DFT results

Task: estimate the r²SCAN+rVV10 result for BP in R3m.
Answer: unit cell volume (hexagonal axes, Z = 3) 98.71 Å³

Q: What does AM05 give for Tb4GaSbS9 in Aea2?
A: The volume of the unit cell is 2570 Å³ and the number of formula units Z is 8.

Task: estimate the HSE06 hybrid DFT result for Zn4GeSb3 in Pm-3m.
Answer: cell volume 171.5 Å³ and number of atoms in the cell 8

Task: estimate the r2SCAN meta-GGA result for V2Bi in I4/mmm.
Answer: unit cell volume 234.6 Å³ and number of formula units Z 4

Task: estimate the r²SCAN+rVV10 result for GdCu16Cd8Sn7Te23S8I in P1.
Answer: unit cell volume 1752 Å³ and number of atoms in the cell 64

Q: What does r²SCAN+rVV10 give for Mg18GeSe6S13 in P1?
A: The cell volume is 702.6 Å³ and the number of atoms in the cell is 38.

Task: estimate the PET-MAD-S 1.6 (machine-learned potential) result for LaThIr6B4 in P6/mmm.
Answer: unit cell volume 167.3 Å³, number of atoms in the cell 12 and volume per atom 13.94 Å³

Q: What does DFT (PBEsol) give for ilmenite-type LiNbO3 in R-3?
A: The unit cell volume (hexagonal axes) is 331.4 Å³ and the number of atoms in the cell is 30.

Task: estimate the r²SCAN+rVV10 result for Ba5Te2O11 in C2/m.
Answer: unit cell volume (36 atoms) 586.4 Å³

Q: What does PET-OMAD-S (machine-learned potential) give for B3N2As in I-4m2?
A: The volume of the unit cell is 97.25 Å³ and the number of atoms in the cell is 12.

Q: What does DFT (PBEsol) give for Pb2SnHgTe4 in P2/m?
A: The unit cell volume (Z = 1) is 249.3 Å³.

Q: What does r2SCAN meta-GGA give for PdCd in P4/mmm?
A: The unit cell volume is 33.80 Å³, the number of formula units Z is 1 and the volume per atom is 16.90 Å³.

Q: What does r2SCAN meta-GGA give for Ta2Ru6Al3Zn in I4mm?
A: The unit cell volume is 340.4 Å³ and the number of atoms in the cell is 24.

Q: What does r2SCAN meta-GGA give for Cs2Be3Se4 in Ibam?
A: The unit cell volume (Z = 4) is 892.4 Å³ and the volume per atom is 24.79 Å³.

Q: What does PET-OMAD-S (machine-learned potential) give for PbCd2SnSe4 in Pmm2?
A: The unit cell volume (8 atoms) is 198.5 Å³.

Q: What does r²SCAN+rVV10 give for CaPtH6 in F-43m?
A: The volume of the unit cell is 350.7 Å³ and the number of atoms in the cell is 32.